1. ZnBeTe$_2$ (Pmn2$_1$): r2SCAN+rVV10 bulk modulus K 56 GPa
2. AlSnSbO$_6$ (P$\bar{3}$1c), fluorine-for-oxygen substitution, growth conditions most conducive to defect formation: r2SCAN with HSE06 band edges defect formation energy at the valence band maximum (q = +1) -2.00 eV, defect formation energy at the valence band maximum (q = 0) 1.53 eV
3. film of a-Hf$_{0.6}$Nb$_{0.4}$O$_{2.2}$ on 4H-SiC: r2SCAN with hybrid band edges (remark: a learned potential made the glass) valence band step from Hf$_{0.6}$Nb$_{0.4}$O$_{2.2}$ to 4H-SiC 2.23 eV
4. Ba5TeSe4 (Immm), holes: r2SCAN + spin-orbit coupling Seebeck coefficient S at T = 300 K and doping concentration 1e+18 cm⁻³ 499 μV K⁻¹, Seebeck coefficient S at T = 300 K and doping concentration 1e+19 cm⁻³ 309 μV K⁻¹, Seebeck coefficient S at T = 300 K and doping concentration 1e+20 cm⁻³ 158 μV K⁻¹, Seebeck coefficient S at T = 300 K and doping concentration 1e+21 cm⁻³ 59 μV K⁻¹
5. BaCe$_2$O$_4$ (Pnma): r2SCAN+U J$_s$ 0.19 T
6. La$_3$BS$_6$ (Cmc2$_1$), absolute temperature 300 K: DFT (r2SCAN) third- to second-order force ratio F$_3$/F$_2$ in percent at classical thermal displacements 18, % of heat-carrying phonon scattering from 4ph processes 5, wave-like tunneling share of κ$_L$ in percent 8
7. diarsenic pentasulfide (As$_2$S$_5$) (Fdd2): r2SCAN and r2SCAN+rVV10 maximum Pockels coefficient r$_{max}$ 6.48 pm/V, maximum n³r 65.8 pm/V, maximum n³r/ε with ε along the applied field 12.2 pm/V
8. ScZrCu$_4$Al$_2$ (P4/mmm): DFT (r2SCAN) unscreened intraband plasma energy 4.68 eV, first (lowest) plasmon energy 14.83 eV, plasmonic quality factor −ε$_1$/ε$_2$ at 633 nm 0.01, solar absorptance α$_s$ (opaque) 48 %, visible light transmission (VLT) through a 10 nm film 36 %, spectral width of the hyperbolic regime 0.00 eV
9. Ti$_{12}$NbSn$_3$ (Pmmm): DFT (r2SCAN) bare plasma frequency ω$_{pl}$ 2.10 eV, v$_F$,rms 1.78 ×10⁵ m/s, figure of merit ρ$_{0λ}$ 21.9 ×10⁻¹⁶ Ω m², minimum plasma energy ħω_p 1.70 eV, largest principal plasma frequency 2.37 eV, resistivity–mean free path product along the best axis 17.9 ×10⁻¹⁶ Ω m²
10. KTlGe$_2$Cl$_6$ (C2/c): r2SCAN+rVV10 mean net atomic charge of K from Bader analysis 0.87 e, mean net atomic charge of Tl from Bader analysis 0.76 e, mean net atomic charge of Ge from Bader analysis 1.12 e, mean net atomic charge of Cl from Bader analysis -0.64 e
11. HfCu$_4$Zn$_5$ (P4/mmm): DFT (r2SCAN) ρλ along the worst axis 12.4 ×10⁻¹⁶ Ω m²
12. ScAg2Zn (F-43m): DFT (r2SCAN) unscreened intraband plasma energy 5.32 eV, first (lowest) plasmon energy 11.24 eV, plasmonic quality factor −ε$_1$/ε$_2$ at 633 nm 0.58, solar absorptance α$_s$ (opaque) 37 %, visible light transmission (VLT) through a 10 nm film 44 %, ⟨ε$_2$^inter⟩ (800–2500 nm) 28